## intermetallic Pd$_{9}$InGa$_{2}$ [P4/mmm, No. 123]
DFT-r2SCAN results
average net Bader charge per Pd atom: -0.25 e
average net Bader charge per In atom: 0.85 e
average net Bader charge per Ga atom: 0.69 e

## intermetallic BaRhZn$_{2}$ [R$\bar{3}$m, No. 166]
DFT-r2SCAN results
plasma frequency ω$_{p}$: 4.19 eV
square root of the mean-square Fermi velocity: 5.77 ×10⁵ m/s
ρλ: 17.3 ×10⁻¹⁶ Ω m²
minimum plasma energy ħω_p: 2.11 eV
maximum plasma energy ħω_p: 4.91 eV
ρλ product along the best axis: 13.0 ×10⁻¹⁶ Ω m²

## Tl$_{2}$CdMnCl$_{6}$ (thallium cadmium manganese chloride) [R$\bar{3}$, No. 148]
r2SCAN+U+rVV10 results
EFG tensor eigenvalue V$_{zz}$ for Tl: 5.06 ×10²¹ V/m²
quadrupole asymmetry parameter for thallium: 0.01
EFG tensor eigenvalue V$_{zz}$ for Cd: 1.14 ×10²¹ V/m²
quadrupole asymmetry parameter for cadmium: 0.04
EFG tensor eigenvalue V$_{zz}$ for Mn: 0.41 ×10²¹ V/m²
quadrupole asymmetry parameter for manganese: 0.02

## C$_{13}$H$_{17}$NO$_{4}$S [P2$_{1}$, No. 4]
r2SCAN+rVV10 results
hole effective mass along b: 15 m0
hole effective mass along a direction 8° from [101]: 34 m0

## Ge5 P6 Se18 Sr1 [Pc, No. 7]
r2SCAN+rVV10 results
heat of formation: -0.32 eV per atom

## intermetallic NbBi$_{4}$ [P4/mcc, No. 124]
r2SCAN+rVV10 results
cell volume per atom: 29.9 Å3/atom

## TiSn$_{2}$PtTe$_{8}$ (titanium tin platinum telluride) [Cm, No. 8]
SCAN+rVV10 results
density of states N(E) averaged over approximately E$_{F}$ ± 0.4 eV: 0.417 states/eV per atom

## Mg$_{2}$OsH$_{6}$ (magnesium osmium hydride) [Fm$\bar{3}$m, No. 225], holes
r2SCAN+SOC results
remark: The holes are so heavy that they may hop rather than move in bands, which the calculation assumes
thermopower S with 1e+18 carriers/cm³ at 900 K: 891 μV K⁻¹
thermopower S with 1e+19 carriers/cm³ at 900 K: 693 μV K⁻¹
thermopower S with 1e+20 carriers/cm³ at 900 K: 495 μV K⁻¹
thermopower S with 1e+21 carriers/cm³ at 900 K: 296 μV K⁻¹